First-principles data

When magnesium germanium phosphide (MgGeP2) (P-4m2) is calculated with r²SCAN, the unit cell volume (Z = 1) is 87.56 Å³.
We ran r2SCAN+rVV10 on PtTh2NCl (P-3m1) and found that its unit cell volume is 242.3 Å³, its number of formula units Z is 2 and its volume per atom is 24.23 Å³.
We ran MACE-MPA-0+D3(BJ) (machine-learned potential) on In8Se5S3 (P3m1) and found that its unit cell volume is 464.9 Å³ and its number of formula units Z is 1.
We ran PBE on TiTaSi4 (C2/m) and found that its unit cell volume is 353.2 Å³ and its number of formula units Z is 4.
We ran PBEsol on Na2LaBiSeS3 (Pm) and found that its unit cell volume (8 atoms) is 198.9 Å³ and its volume per atom is 24.86 Å³.
When YSc2Al2N5 (I4mm) is calculated with vdW-DF-C09, the unit cell volume (20 atoms) is 222.2 Å³.
When Ti3Zn (Pm-3m) is calculated with MACE-MPA-0 (machine-learned potential), the unit cell volume is 64.63 Å³, the number of formula units Z is 1 and the volume per atom is 16.16 Å³.
When CaRuC (P4/nmm) is calculated with HSE06, the unit cell volume is 114.8 Å³, the number of formula units Z is 2 and the volume per atom is 19.13 Å³.
When Ca2YZn3 (P4/mmm) is calculated with r²SCAN, the unit cell volume is 142.4 Å³ and the number of atoms in the cell is 6.
When In2GaAl2As5 (R3m) is calculated with PBEsol, the unit cell volume (hexagonal axes) is 747.5 Å³, the number of formula units Z is 3 and the volume per atom is 24.92 Å³.
We ran LDA on Ag2Sb (Fm-3m) and found that its unit cell volume is 258.7 Å³ and its number of atoms in the cell is 12.
When Mg2AlBiO6 (R3) is calculated with MS-PBEl, the unit cell volume (hexagonal axes, Z = 3) is 329.9 Å³.